First-principles data

## rhombohedral Ga2O3(0001)/rhombohedral ZnGeO3(0001) interface
r2SCAN+rVV10 with HSE06 band edges results
band offset VBM(Ga2O3) − VBM(ZnGeO3): 0.409 eV
band offset CBM(Ga2O3) − CBM(ZnGeO3): 0.580 eV

## wurtzite-stannite Cu2CdSiSe4(010)/chalcopyrite-type CuPN2(110) interface
r2SCAN+rVV10 with HSE06 band edges results
band offset VBM(Cu2CdSiSe4) − VBM(CuPN2): 0.480 eV
band offset CBM(Cu2CdSiSe4) − CBM(CuPN2): -1.23 eV

## P63mc BeO(11-20) on Pn-3m Ag2O(110)
r2SCAN+rVV10 with HSE06 band edges results
band offset VBM(BeO) − VBM(Ag2O): -2.70 eV
band offset CBM(BeO) − CBM(Ag2O): 5.87 eV

## I4/mmm Ca2ZnN2(001) on P4/nmm BaHfN2(001)
r2SCAN+rVV10 with HSE06 band edges results
band offset VBM(Ca2ZnN2) − VBM(BaHfN2): -0.12 eV
band offset CBM(Ca2ZnN2) − CBM(BaHfN2): -0.66 eV

## cubic ZnTe(110)/tetragonal InGaAs2(112) [zincblende (110)] interface, fit 2
r2SCAN+rVV10 with dielectric-dependent hybrid r2SCAN band edges results
remark: not checked against measurements
band offset VBM(ZnTe) − VBM(InGaAs2): -0.34 eV
band offset CBM(ZnTe) − CBM(InGaAs2): 1.37 eV

## cubic SrS(100)/rhombohedral NaInSe2(11-20) interface
r2SCAN+rVV10 with HSE06 band edges results
band offset VBM(SrS) − VBM(NaInSe2): -0.116 eV
band offset CBM(SrS) − CBM(NaInSe2): 1.52 eV

## Fm-3m RbF(100) on Pnma CaSnO3(010)
r2SCAN+rVV10 with HSE06 band edges results
band offset VBM(RbF) − VBM(CaSnO3): -2.69 eV
band offset CBM(RbF) − CBM(CaSnO3): 0.839 eV

## chalcopyrite CuInTe2(110)/cubic CuI(110) interface
r2SCAN+rVV10 results
remark: not checked against measurements
band offset VBM(CuInTe2) − VBM(CuI): 0.16 eV
band offset CBM(CuInTe2) − CBM(CuI): -1.08 eV

## triclinic HfZrO4(001) [baddeleyite (001)]/orthorhombic CsCuO(100) interface
r2SCAN+rVV10 with HSE06 band edges results
band offset VBM(HfZrO4) − VBM(CsCuO): -2.38 eV
band offset CBM(HfZrO4) − CBM(CsCuO): 0.80 eV

## P-4m2 AlInP2(100) [zincblende (110)] on Fd-3m Ge(110)
r2SCAN+rVV10 with dielectric-dependent hybrid r2SCAN band edges results
remark: not checked against measurements
band offset VBM(AlInP2) − VBM(Ge): -1.40 eV
band offset CBM(AlInP2) − CBM(Ge): 0.36 eV

## R-3m RbSmSe2(10-14) on P3121 Te(10-10)
r2SCAN+rVV10 with HSE06 band edges results
remark: 4f levels left out
band offset VBM(RbSmSe2) − VBM(Te): -0.86 eV
band offset CBM(RbSmSe2) − CBM(Te): 1.24 eV

## orthorhombic BaBr2(100)/tetragonal InGaAs2(112) [zincblende (110)] interface
r2SCAN+rVV10 with HSE06 band edges results
band offset VBM(BaBr2) − VBM(InGaAs2): -2.56 eV
band offset CBM(BaBr2) − CBM(InGaAs2): 2.07 eV